Simulation summary

- tetragonal VNbGaO₆ (P4₂nm): r2SCAN+U volume 10.5 Å^3/atom